Calculated properties

According to r2SCAN meta-GGA, HfV3O8 (space group Immm) (remark: doubtful: the cell and its end members may not have kept one structure) has an excess enthalpy over a mechanical mixture of P42/mnm VO2 and P42/mnm HfO2 of 56.13 meV atom⁻¹.